First-principles data

Compound, Symmetry, Case, Functional, Result
Ca3MgO4, No. 166, -, DFT-r2SCAN, density 3.43 g/cm³; energy above competing phases 67 meV/atom; cohesive energy 5.51 eV/atom
Sr2Pd, No. 62, -, DFT-r2SCAN, "electrons per atom (filled shells, Pd 4d) 9.7; band centre from the Fermi level (filled shells, Pd 4d) -2.71 eV"
BaSr2In2As4, No. 12, -, r2SCAN+rVV10, field gradient Vzz (Ba) 8.56 ×10²¹ V/m²; field gradient's asymmetry (Ba) 0.33; quadrupole coupling size (Ba) 48.8 MHz; highest NQR line (Ba) 24.9 MHz; field gradient Vzz (Sr) 3.45 ×10²¹ V/m²; field gradient's asymmetry (Sr) 0.13
CsSrSb, No. 129, -, PET-OMat-S+D3(BJ) (machine-learned potential), shear modulus (Hill average) 7.75 GPa; Young's modulus (Hill average) 20.05 GPa; elastic constant C11 29.27 GPa; elastic constant C12 6.96 GPa; elastic constant C13 11.36 GPa; elastic constant C33 28.41 GPa
Na2CeSn3Se6, No. 12, -, r2SCAN+rVV10, energy above hull 45 meV/atom; cohesive energy 3.81 eV/atom; density 5.29 g/cm³; formation energy with spin-orbit coupling -1.036 eV/atom
GaN/Ga0.6875Al0.3125N heterojunction on GaN(0001), -, -, HSE06 with spin–orbit coupling, electron barrier from the first layer into the second 0.332 eV; calculated first layer's gap 3.223 eV; calculated second layer's gap 3.795 eV
BiF5, No. 87, substitutional Sn impurity at the Bi site (Sn_Bi), DFT-HSE06, transition level above valence band (+1/0) 1.81 eV; transition level below conduction band (+1/0) 2.30 eV; transition level above valence band (0/-1) 1.98 eV; transition level below conduction band (0/-1) 2.14 eV
Ag2Cu4Pt, No. 44, -, EAM (force field), lowest optical phonon at the zone centre (negative if imaginary) 43.99 cm⁻¹